When A15 SnV3 in Pm-3n is calculated with r²SCAN, the volume of the unit cell (8 atoms) is 120.2 Å³ and the volume per atom is 15.03 Å³.
When Al3Hf2Ni in R-3m is calculated with r²SCAN, the unit cell volume (hexagonal axes, 18 atoms) is 290.0 Å³ and the volume per atom is 16.11 Å³.
When Ni2AuGa in P4/mmm is calculated with WC, the volume of the conventional unit cell is 51.81 Å³ and the number of atoms in the cell is 4.
We ran HSE on BCY in Cmcm and found that its conventional cell volume is 154.6 Å³ and its number of atoms in the cell is 12.
When Al2CaPo4 in I422 is calculated with HSE, the unit cell volume is 478.7 Å³ and the number of atoms in the cell is 14.
We ran r²SCAN on GaMo3O6 in P-1 and found that its conventional cell volume (Z = 4) is 559.6 Å³ and its volume per atom is 13.99 Å³.
When O4RhV in P-421m is calculated with r²SCAN, the cell volume is 120.8 Å³ and the number of formula units Z is 2.
When BIn3N3P in Cm is calculated with GGA-PBEsol, the conventional cell volume (16 atoms) is 238.3 Å³.
When La4Tl3 in R-3 is calculated with PET-MAD-S 1.6 (machine-learned potential), the volume of the conventional unit cell (hexagonal axes, Z = 6) is 1319 Å³.
When AuNiSn2 in P-3m1 is calculated with r²SCAN, the cell volume is 78.12 Å³ and the number of formula units Z is 1.
We ran SevenNet-l3i5+D3(BJ) (machine-learned potential) on GeSSe in Pc and found that its volume of the conventional unit cell (12 atoms) is 296.8 Å³.
When 2H-CSi in P63mc is calculated with HSE, the unit cell volume is 41.12 Å³ and the number of formula units Z is 2.
When Pt3AgIn2 in P4/mmm is calculated with PET-MAD-S 1.6 (machine-learned potential), the volume of the unit cell is 102.9 Å³ and the number of atoms in the cell is 6.
We ran LDA on TiZr2 in P63/mmc (remark: doubtful) and found that its unit-cell volume (12 atoms) is 240.4 Å³.
When F6KNa2Sc in Fm-3m is calculated with GGA-PBEsol, the volume of the conventional unit cell (Z = 4) is 694.2 Å³ and the volume per atom is 17.36 Å³.
When Au4Pd3 in Immm is calculated with PET-MAD-S 1.6 (machine-learned potential), the cell volume V is 231.4 Å³, the number of atoms in the cell is 14 and the volume per atom is 16.53 Å³.
When Bi3Mg3Th2 in P63/mcm is calculated with r2SCAN+rVV10, the cell volume V (Z = 2) is 468.2 Å³.
We ran r2SCANh on LiO2Sm in Pnma and found that its volume of the unit cell (16 atoms) is 212.2 Å³.
When Co2PdFe9 in P4/mmm is calculated with GGA-PBEsol, the cell volume (12 atoms) is 137.4 Å³.
When CaO6Pb2Sr in Pmc21 is calculated with GGA-PBEsol, the unit cell volume is 283.4 Å³ and the number of formula units Z is 2.
We ran r²SCAN on BiTh in Cmcm and found that its cell volume V (8 atoms) is 265.0 Å³ and its volume per atom is 33.12 Å³.
When Cr3IrN in Pm-3m is calculated with r²SCAN (remark: doubtful), the volume of the unit cell (5 atoms) is 57.88 Å³.
We ran r²SCAN on BiLa3S6 in Pmn21 and found that its conventional cell volume is 499.4 Å³ and its number of atoms in the cell is 20.
We ran LAK on MoPt4Rh3 in I4/mmm and found that its unit cell volume (Z = 2) is 245.8 Å³ and its volume per atom is 15.37 Å³.